First-principles data

monoclinic Nb5C4 (C2/m) was studied in DFT (r2SCAN), where its magnetic moment equals 0.00 μB/formula unit.
Within hybrid DFT (HSE06), cubic RbBiF6 (Fm-3m) is found to have a magnetic moment of 0.00 μB/formula unit.
ThPa9 (P4/nmm) was studied in DFT (r2SCAN), where its magnetic moment equals 0.00 μB/formula unit.
Within r2SCAN+rVV10, hexagonal SrNb2WSe6 (P-6) is found to have a magnetic moment of 0.00 μB/formula unit.
rhombohedral Mn2ZrTiO6 (R3) was studied in DFT-PBEsol, where its magnetic moment equals 0.00 μB/formula unit.
monoclinic Na2Mo2O7 (C2/m) was studied in DFT (r2SCAN), where its magnetic moment equals 0.00 μB/formula unit.
Within r2SCAN+D4, rhombohedral Ge2O3Br2 (R-3) is found to have a magnetic moment of 0.00 μB/formula unit.
Within optPBE-vdW, tetragonal FeCoNi (P4/mmm) (remark: another spin order may be lower) is found to have a magnetic moment of 4.75 μB/formula unit.